Simulation summary

[r2SCAN] Mg3NbN3F in Pm-3m, No. 221: optical transmission window width above the lowest-energy plasmon = 1.38 eV, spectral width of the hyperbolic region = 0.00 eV, chroma = 28, L* = 28, red–green coordinate a* = 22, yellowness (b*) = -17